- Ag3 Ca2 Sn1 (Fmmm, No. 69): r2SCAN meta-GGA theoretical bandgap energy 0.00 eV
- titanium monosilicide (TiSi) (Cmmm, No. 65), +1.5% uniaxial strain along [001]: WC theoretical bandgap energy 0.00 eV; vs experimental value: unstrained TiSi (Pnma): band gap 0 eV (metallic, no gap)